Computed values

Crystal & Symmetry & Theory & Result \\
\hline
tetragonal Zr2Ni2Rh4B & No. 139 & r²SCAN & electric field gradient V_zz at Zr -1.37 ×10²¹ V/m²; Zr-site field-gradient asymmetry parameter 0.00; magnitude of e²qQ/h at the Zr site 5.81 MHz; highest zero-field quadrupole resonance frequency of the Zr nuclei 1.74 MHz; electric field gradient V_zz at Ni 0.59 ×10²¹ V/m²; Ni-site field-gradient asymmetry parameter 0.00 \\
monoclinic ordered Hf2.5Zr0.5C2 & No. 12 & r²SCAN & electric field gradient V_zz at Zr -2.26 ×10²¹ V/m²; Zr-site field-gradient asymmetry parameter 0.55; magnitude of e²qQ/h at the Zr site 9.62 MHz; highest zero-field quadrupole resonance frequency of the Zr nuclei 2.74 MHz \\
CsLiMoO4 & F-43m & r²SCAN & electric field gradient V_zz at Cs 0.00 ×10²¹ V/m²; electric field gradient V_zz at Li 0.00 ×10²¹ V/m²; electric field gradient V_zz at Mo 0.00 ×10²¹ V/m²; electric field gradient V_zz at O 1.11 ×10²¹ V/m²; O-site field-gradient asymmetry parameter 0.00; magnitude of e²qQ/h at the O site 0.686 MHz \\
monoclinic HfZrFeSi2 & No. 12 & r²SCAN & electric field gradient V_zz at Hf 6.73 ×10²¹ V/m²; Hf-site field-gradient asymmetry parameter 0.93; magnitude of e²qQ/h at the Hf site 548 MHz; highest zero-field quadrupole resonance frequency of the Hf nuclei 107 MHz; electric field gradient V_zz at Zr 4.11 ×10²¹ V/m²; Zr-site field-gradient asymmetry parameter 0.57 \\
triclinic C11H18Cl2N4OZn & No. 2 & r²SCAN+rVV10 & electric field gradient V_zz at Zn 1.93 ×10²¹ V/m²; Zn-site field-gradient asymmetry parameter 0.76; magnitude of e²qQ/h at the Zn site 5.71 MHz; highest zero-field quadrupole resonance frequency of the Zn nuclei 1.57 MHz; electric field gradient V_zz at O -13.7 ×10²¹ V/m²; O-site field-gradient asymmetry parameter 0.83 \\
hexagonal HfGe2 & No. 180 & r²SCAN & electric field gradient V_zz at Hf -4.51 ×10²¹ V/m²; Hf-site field-gradient asymmetry parameter 0.15; magnitude of e²qQ/h at the Hf site 367 MHz; highest zero-field quadrupole resonance frequency of the Hf nuclei 78.5 MHz; electric field gradient V_zz at Ge -9.54 ×10²¹ V/m²; Ge-site field-gradient asymmetry parameter 0.63 \\
rhombohedral Sb2(SO4)3 & No. 148 & r²SCAN & electric field gradient V_zz at S -3.91 ×10²¹ V/m²; S-site field-gradient asymmetry parameter 0.88; magnitude of e²qQ/h at the S site 6.56 MHz; highest zero-field quadrupole resonance frequency of the S nuclei 3.68 MHz \\
monoclinic C5H4ClN2O2Rh & No. 14 & r²SCAN+rVV10 & electric field gradient V_zz at Rh -4.00 ×10²¹ V/m²; Rh-site field-gradient asymmetry parameter 0.91; electric field gradient V_zz at Cl 13.9 ×10²¹ V/m²; Cl-site field-gradient asymmetry parameter 0.12; magnitude of e²qQ/h at the Cl site 27.5 MHz; highest zero-field quadrupole resonance frequency of the Cl nuclei 13.8 MHz \\